With r²SCAN+rVV10, we obtain for a film of cubic Ge(100) on tetragonal PbClF(001) a work per unit area to separate the interface into two free surfaces of 0.438 J/m2, a closest atomic contact across the interface of 3.38 Å and an interface dipole potential step ΔV of -0.653 eV.
With r2SCAN, we obtain for ErPtGa (space group Pnma) a formation energy per atom of -1.23 eV per atom.
With r2SCAN, we obtain for Ti2FeCu (space group P4/mmm) an elastic shear modulus of 54.5 GPa, a Young's modulus E of 144 GPa, a Poisson's ratio σ of 0.33, a crystal density of 6.43 g/cm³, a bulk modulus under hydrostatic loading of 138 GPa and a universal anisotropy factor AU of 0.03.
Calculations on Y5Pb3 (space group P63/mcm) with r²SCAN0 yield a lattice parameter a of 8.998 Å and a lattice constant c of 6.660 Å.
With r2SCAN, we obtain for YSc6Se8 (space group Fm-3m) a second-order elastic constant C11 of 174 GPa, a second-order elastic constant C12 of 26.3 GPa and a second-order elastic constant C44 of 37.9 GPa.
Calculations on ordered Mg0.125Zn0.875O (space group Cm) ((100) biaxial strain, ε = +0.8%) with vdW-DF-C09 yield a conduction-band effective mass of 0.18 mₑ.
With r2SCAN, we obtain for Pd8Al2Ge (space group Immm) an aluminum electric field gradient (Vzz) of -0.31 ×10²¹ V/m², a quadrupole asymmetry parameter for aluminum of 0.59, an absolute value of the nuclear quadrupole coupling constant of aluminum of 1.10 MHz, a frequency of the uppermost Al NQR line of 0.310 MHz, a germanium electric field gradient (Vzz) of 2.36 ×10²¹ V/m² and a quadrupole asymmetry parameter for germanium of 0.18.
Calculations on Ge5Te6 (space group R-3m) with r2SCAN yield an energy of the highest-frequency phonon mode of 25 meV.
With r2SCAN, we obtain for Ru7Al (space group Fm-3m) (remark: without LO-TO splitting) a highest optical phonon frequency at Γ of 315 1/cm.
With r2SCAN, we obtain for AgTiF6 (space group P-1) an elastic shear modulus of 14.5 GPa, a Young's modulus E of 35.1 GPa, a Poisson's ratio σ of 0.21, a crystal density of 4.04 g/cm³, a bulk modulus under hydrostatic loading of 17.9 GPa and a universal anisotropy factor AU of 7.2.
Calculations on V2RhGa (space group I4/mmm) with r2SCAN yield a d ln μ/d ln V of the magnetic moment μ of 4.07 and a bulk modulus under hydrostatic loading of 201 GPa.
Calculations on SrCuP (space group P63/mmc) with r²SCAN+rVV10 yield an elastic shear modulus of 54 GPa and a Young's modulus E of 130 GPa.